Computed values

Task: estimate the CHGNet 0.3.0 (machine-learned potential) result for a nanosheet of GaTe.
Answer: lowest optical phonon frequency at Γ (imaginary shown as negative) 11.65 cm^-1